DFT results

## Tl3U3TiS8 in R-3m, no. 166
r²SCAN+rVV10 results
energy above hull: 67 meV/atom
cohesive energy: 5.01 eV/atom
states at Fermi level: 0.31 per eV per atom
unenhanced Sommerfeld coefficient: 11.1 mJ/(mol K²)
density: 6.70 g/cm³
formation energy with spin-orbit coupling: -1.332 eV/atom

## YThAl6 in P-6m2
r²SCAN results
energy above hull: 0.0 meV/atom
cohesive energy: 4.40 eV/atom
states at Fermi level: 0.17 per eV per atom
unenhanced Sommerfeld coefficient: 3.28 mJ/(mol K²)
density: 4.88 g/cm³
formation energy with spin-orbit coupling: -0.453 eV/atom

## MgNiSn3 in Cmmm, no. 65
r²SCAN results
energy above hull: 171 meV/atom
cohesive energy: 3.22 eV/atom
states at Fermi level: 0.33 per eV per atom
unenhanced Sommerfeld coefficient: 3.85 mJ/(mol K²)
density: 6.30 g/cm³
formation energy with spin-orbit coupling: 0.008 eV/atom

## Sc4NiPt2Zn in R-3m, no. 166
r²SCAN results
energy above hull: 11 meV/atom
cohesive energy: 5.09 eV/atom
states at Fermi level: 0.66 per eV per atom
unenhanced Sommerfeld coefficient: 12.48 mJ/(mol K²)
density: 8.31 g/cm³
formation energy with spin-orbit coupling: -0.890 eV/atom